First-principles data

monoclinic Sn5Pd2Mg4 (P2/m)
functional: r2SCAN meta-GGA
shear modulus: 18.5 GPa
Young's modulus: 50.2 GPa
Poisson ratio: 0.36
density: 6.34 g/cm³
hydrostatic bulk modulus: 59.4 GPa
universal anisotropy index: 0.22

orthorhombic GaHf2Ge3 (Amm2)
functional: r2SCAN meta-GGA
shear modulus: 82.6 GPa
Young's modulus: 202 GPa
Poisson ratio: 0.22
density: 10.1 g/cm³
hydrostatic bulk modulus: 120 GPa
universal anisotropy index: 0.31

monoclinic ZnIrSr6 (C2/m)
functional: r²SCAN+rVV10
shear modulus: 8.7 GPa
Young's modulus: 22.1 GPa
Poisson ratio: 0.26
density: 3.69 g/cm³
hydrostatic bulk modulus: 15.2 GPa
universal anisotropy index: 0.51

tetragonal CrFeMnO4 (P4122)
functional: r²SCAN+U
shear modulus: 63.1 GPa
Young's modulus: 170 GPa
Poisson ratio: 0.34
density: 4.91 g/cm³
hydrostatic bulk modulus: 180 GPa
universal anisotropy index: 0.49

Hf2V (P-3m1)
functional: r²SCAN+D4
shear modulus: 45 GPa
Young's modulus: 118 GPa

monoclinic Li4P2O8·4H2O (P21/c)
functional: r2SCAN meta-GGA
shear modulus: 21.1 GPa
Young's modulus: 54.2 GPa
Poisson ratio: 0.28
density: 1.98 g/cm³
hydrostatic bulk modulus: 40.9 GPa
universal anisotropy index: 0.19

monoclinic AlGaCa (C2/m)
functional: r2SCAN meta-GGA
shear modulus: 37.1 GPa
Young's modulus: 91.3 GPa
Poisson ratio: 0.23
density: 3.50 g/cm³
hydrostatic bulk modulus: 56.1 GPa
universal anisotropy index: 0.63

monoclinic Ta2AlTe4 (P21/c)
functional: r²SCAN+rVV10
shear modulus: 26.9 GPa
Young's modulus: 66.1 GPa
Poisson ratio: 0.23
density: 8.07 g/cm³
hydrostatic bulk modulus: 30.1 GPa
universal anisotropy index: 6.5

triclinic C13H11Cl2NO2S (P-1)
functional: r²SCAN+rVV10
shear modulus: 5.4 GPa
Young's modulus: 14.2 GPa
Poisson ratio: 0.30
density: 1.65 g/cm³
hydrostatic bulk modulus: 11.5 GPa
universal anisotropy index: 2.6

rhombohedral MoInF6 (R-3)
functional: r²SCAN+U
shear modulus: 21.5 GPa
Young's modulus: 49.6 GPa
Poisson ratio: 0.16
density: 4.68 g/cm³
hydrostatic bulk modulus: 19.5 GPa
universal anisotropy index: 5.4

rhombohedral Ta2Cr2O11 (R-3m)
functional: r²SCAN+rVV10
shear modulus: 39 GPa
Young's modulus: 93 GPa

Zr2CoNi (P-1)
functional: r2SCAN meta-GGA
shear modulus: 29.8 GPa
Young's modulus: 83.6 GPa
Poisson ratio: 0.41
density: 7.67 g/cm³
hydrostatic bulk modulus: 147 GPa
universal anisotropy index: 1.9